DFT results

formula  space group  method  remark  result
Ag1 Al1 Cr4 Se8  No. 216  r²SCAN  -  total magnetic moment per formula unit 12.00 μB
lanthanum monotelluride  No. 194  r2SCAN+rVV10  -  magnetic moment 0.00 μB/formula unit
Al1 Cl6 Ru1  No. 166  r²SCAN  not the ground state  magnetic moment per formula unit 0.00 μB
N2 Sr3 Te1  No. 123  r²SCAN  -  net magnetic moment 0.00 μB per formula unit